First-principles data

| crystal | space group | functional | result |
|---|---|---|---|
| Al4Ta7ZrC4 | Cm, No. 8 | GGA-PBEsol | unit cell volume (32 atoms) 461.5 Å³; volume per atom 14.42 Å³ |
| In3AsS2 | Immm, No. 71 | PET-MAD-S 1.6 (machine-learned potential) | unit cell volume 271.3 Å³; number of formula units Z 2 |
| Fe2NiPtN | P4/mmm | GGA-PBE | unit cell volume 56.80 Å³; number of formula units Z 1 |
| Ni9Ti2Zr | R-3m, No. 166 | GGA-PBE | unit cell volume (hexagonal axes) 437.4 Å³; number of atoms in the cell 36; volume per atom 12.15 Å³ |
| Sc2PBr2 | P-3m1, No. 164 | r2SCAN+rVV10 | unit cell volume 116.2 Å³; number of atoms in the cell 5 |
| 3R-ZrCl2 | - | r2SCANh | unit cell volume (hexagonal axes) 202.2 Å³; number of formula units Z 3; volume per atom 22.47 Å³ |
| SrRu2Ge2 | I4/mmm | r²SCAN | unit cell volume (10 atoms) 192.7 Å³; volume per atom 19.27 Å³ |
| La6Co2Pt | P-31m | GGA-PBEsol | unit cell volume (9 atoms) 277.0 Å³; volume per atom 30.78 Å³ |
| MnMgO2 | R-3m, No. 166 | GGA-PBE | unit cell volume (hexagonal axes, Z = 3) 123.7 Å³ |
| Cu2Pt3Pd | Fddd, No. 70 | r²SCAN | unit cell volume (48 atoms) 678.7 Å³; volume per atom 14.14 Å³ |
| AuCuTa6 | P4/mmm, No. 123 | GGA-PBEsol | unit cell volume 269.1 Å³; number of atoms in the cell 16 |
| C6N6O3 | P21, No. 4 | HSE06+D3 | unit cell volume (30 atoms) 400.5 Å³; volume per atom 13.35 Å³ |